DFT results

| crystal | space group | system | theory | remark | result |
|---|---|---|---|---|---|
| CuAlTe2 | I-42d | interstitial Cu | r²SCAN+rVV10 with HSE06 band edges | - | number of unpaired electrons in the +1 charge state 0.00; number of unpaired electrons in the 0 charge state 1; number of unpaired electrons in the -1 charge state 0.00 |
| α-magnesium antimonide | - | Fe at the Mg position (FeMg), 2d site at (1/3, 2/3, 0.37) | r²SCAN+rVV10 with HSE06 band edges | further charges may be stable | number of unpaired electrons in the +1 charge state 5; number of unpaired electrons in the 0 charge state 4; number of unpaired electrons in the -1 charge state 3 |
| ZnPdF6 | R-3, No. 148 | interstitial H atom (H_i) | r²SCAN with HSE06 band edges | - | number of unpaired electrons in the +1 charge state 0.00; number of unpaired electrons in the 0 charge state 1; number of unpaired electrons in the -1 charge state 2 |
| MgO (magnesium oxide) | - | N at the O position (NO) | r²SCAN with HSE06 band edges | - | number of unpaired electrons in the +2 charge state 3; number of unpaired electrons in the +1 charge state 2; number of unpaired electrons in the 0 charge state 1; number of unpaired electrons in the -1 charge state 0.00 |
| InGa2Te3 | C2/m, No. 12 | N at the Te position (NTe), atomic position 4i: 0.15, 0, 0.05 | r²SCAN+rVV10 with HSE06 band edges | - | number of unpaired electrons in the +1 charge state 0.00; number of unpaired electrons in the 0 charge state 1; number of unpaired electrons in the -1 charge state 0.00 |